First-principles data

MgMnWO6 (P42nm) | r2SCAN+U | unit cell volume: 185.8 Å³ | number of formula units Z: 2 | volume per atom: 10.32 Å³
InAlO3 (R3c) | PET-OMat-S (machine-learned potential) | unit cell volume (hexagonal axes): 316.3 Å³ | number of atoms in the cell: 30